MACE-MPA-0 (machine-learned potential) run on CoGe2 (I4/mcm) finished: volume of the unit cell = 171.5 Å³, number of formula units Z = 4, volume per atom = 14.29 Å³
GGA-PBEsol run on ordered Ba₀.₂₅Sr₀.₇₅PtNi (Pmm2, No. 25) finished: unit cell volume (12 atoms) = 216.6 Å³
SevenNet-0+D3(BJ) (machine-learned potential) run on ZrGeO₄ (Pmn2₁, No. 31) finished: unit cell volume (12 atoms) = 135.7 Å³
GGA-PBEsol run on Hf₇TiMo₂Ir₆ (C2, No. 5) finished: cell volume = 534.9 Å³, number of formula units Z = 2
GGA-PBE run on HfTlAlAs₂ (P-4m2, No. 115) finished: volume of the unit cell (Z = 1) = 139.4 Å³
r²SCAN run on MgRu₅ (C2/m, No. 12) finished: volume of the conventional unit cell (Z = 16) = 1377 Å³
GGA-PBEsol run on WO₃ (Pm-3m, No. 221) finished: cell volume = 55.23 Å³, number of formula units Z = 1, volume per atom = 13.81 Å³
PBE+D3(BJ) run on α-Sn (Fd-3m, No. 227) finished: conventional cell volume = 287.8 Å³, number of atoms in the cell = 8, volume per atom = 35.98 Å³
r²SCAN run on Y₃Sb₅O₁₂ (I-43m, No. 217) finished: unit cell volume (Z = 4) = 1255 Å³, volume per atom = 15.69 Å³
HSE06 run on Rb₂TeAt₆ (I4/m, No. 87) finished: unit cell volume (18 atoms) = 873.8 Å³
r²SCAN run on ordered Ga₀.₅Al₀.₅Bi (I-42d, No. 122) finished: unit cell volume = 515.1 Å³, number of atoms in the cell = 16
r²SCAN+rVV10 run on GdUTe₆ (Amm2, No. 38) finished: conventional cell volume (Z = 2) = 488.0 Å³, volume per atom = 30.50 Å³
LDA run on Sn₂STe (Amm2, No. 38) finished: cell volume V = 208.1 Å³, number of formula units Z = 2
MACE-MPA-0 (machine-learned potential) run on CdSiSbAs (I2₁2₁2₁, No. 24) finished: volume of the unit cell (16 atoms) = 446.1 Å³, volume per atom = 27.88 Å³
r²SCAN+U+rVV10 run on Ni₃(P₂O₇)₂ (P-1, No. 2) finished: cell volume (42 atoms) = 467.5 Å³
revTPSS run on Y₅Pb₃ (P6₃/mcm, No. 193) finished: unit cell volume (Z = 2) = 461.9 Å³
r²SCAN run on Ba₂MnBi₂ (Ibam, No. 72) finished: unit-cell volume (Z = 4) = 772.4 Å³, volume per atom = 38.62 Å³
r²SCAN+rVV10 run on HgSbF7 (Pnma) finished: unit-cell volume = 621.7 Å³, number of atoms in the cell = 36
r²SCAN+rVV10 run on Y2ZrN2S2 (P2/m) finished: unit-cell volume = 253.8 Å³, number of atoms in the cell = 14
GGA-PBE run on LaGa₂ (P6/mmm, No. 191) finished: volume of the conventional unit cell (3 atoms) = 72.79 Å³, volume per atom = 24.26 Å³
r²SCAN run on Ti8O15 (C2/m) finished: unit cell volume = 1034 Å³, number of atoms in the cell = 92
r²SCAN+rVV10 run on TlAsO₂ (P2₁/c, No. 14) finished: volume of the conventional unit cell (Z = 4) = 286.1 Å³, volume per atom = 17.88 Å³
PET-MAD-S 1.6 (machine-learned potential) run on YCl₃ (Pm-3m, No. 221) finished: unit-cell volume = 146.5 Å³, number of atoms in the cell = 4
GGA-PBEsol run on ZnHgTe₂ (P-4m2, No. 115) finished: cell volume V = 123.7 Å³, number of formula units Z = 1